DFT results

formula, symmetry, functional, result
Ir5Cu2, Immm, DFT (r2SCAN), unit cell volume 189.6 Å³; number of formula units Z 2; volume per atom 13.55 Å³
trigonal Ga4P3As, P3m1, DFT (r2SCAN), cell volume (8 atoms) 166.8 Å³; volume per atom 20.85 Å³
cubic Mo3Sb7, Im-3m, B3LYP, volume of the conventional unit cell (Z = 4) 921.2 Å³
Gd2PdCd, Fm-3m, DFT-PBE, volume of the conventional unit cell 395.5 Å³; number of atoms in the cell 16